DFT results

r²SCAN gives Rb4Bi2O5 (Cm) an average Bader charge of Rb of 0.84 e, an average Bader charge of Bi of 1.53 e and an average Bader charge of O of -1.28 e. HSE06+D3 gives KMo2O4F5 (Pmn2_1) a calculated min. direct gap of 5.41 eV, a calculated band gap with SOC of 4.48 eV, a D_calc of 3.75 g/cm^3 and a decomposition energy ΔEd (compound minus competing phases) of 3 meV/atom. r²SCAN gives LaZrN2 (R-3m) a formation energy of -1.76 eV/atom. r²SCAN predicts that Sr3Al2O6 (R-3c) has a bulk modulus B of 103 GPa.